TiSnTe2 [R-3m] by r²SCAN+rVV10 => states at the Fermi level per eV per atom of its element (Ti 3d) 1.34, states at the Fermi level per eV per atom of its element (Sn 5s) 0.063, states at the Fermi level per eV per atom of its element (Sn 5p) 0.49, states at the Fermi level per eV per atom of its element (Te 5s) 0.009, states at the Fermi level per eV per atom of its element (Te 5p) 0.16
Zr₇Te [Fm3̄m] by r²SCAN => states at the Fermi level per eV per atom of its element (Zr 4d) 0.94, states at the Fermi level per eV per atom of its element (Te 5s) 0.023, states at the Fermi level per eV per atom of its element (Te 5p) 0.053
Zn₃Au₄AgCa₂ [P4̄m2] by r²SCAN => states at the Fermi level per eV per atom of its element (Ca 3d) 0.40, states at the Fermi level per eV per atom of its element (Ag 4d) 0.036, states at the Fermi level per eV per atom of its element (Au 5d) 0.064, states at the Fermi level per eV per atom of its element (Zn 3d) 0.006
Fe₄Nb₄Si₇ [I4/mmm] by r²SCAN => states at the Fermi level per eV per atom of its element (Nb 4d) 0.89, states at the Fermi level per eV per atom of its element (Fe 3d) 0.66, states at the Fermi level per eV per atom of its element (Si 3p) 0.11
Fe₂MgB₆ [Immm] by r²SCAN => states at the Fermi level per eV per atom of its element (Fe 3d) 0.31, states at the Fermi level per eV per atom of its element (B 2p) 0.074
Mg5Ag4Au [P4/mmm] by r²SCAN => states at the Fermi level per eV per atom of its element (Ag 4d) 0.024, states at the Fermi level per eV per atom of its element (Au 5d) 0.040
InSn2Bi [Pmmn] by r²SCAN+rVV10 => states at the Fermi level per eV per atom of its element (In 5s) 0.13, states at the Fermi level per eV per atom of its element (In 5p) 0.24, states at the Fermi level per eV per atom of its element (Sn 5s) 0.068, states at the Fermi level per eV per atom of its element (Sn 5p) 0.36, states at the Fermi level per eV per atom of its element (Bi 6s) 0.039, states at the Fermi level per eV per atom of its element (Bi 6p) 0.46
ordered LaTe₀.₅S₀.₅ [R3̄m] by r²SCAN+rVV10 => states at the Fermi level per eV per atom of its element (La 5d) 0.44, states at the Fermi level per eV per atom of its element (La 4f) 0.098, states at the Fermi level per eV per atom of its element (Te 5s) 0.002, states at the Fermi level per eV per atom of its element (Te 5p) 0.043, states at the Fermi level per eV per atom of its element (S 3p) 0.024